DFT (r2SCAN) gives the Ta 4f core level of TaPd2 in Immm (reference: tantalum, in space group 229) a Fermi-referenced EB of 22.98 eV, a chemical shift of the core level of 1.38 eV, an initial-state contribution to the binding energy shift of 1.47 eV and a final-state contribution to the CLS of -0.09 eV.